PBE spin-spin tensor run on NV⁻ center in 3C-SiC with C at a side site under (+0.1, +2, −1.9)% strain finished: axial ZFS parameter = 1392 MHz, E = 613 MHz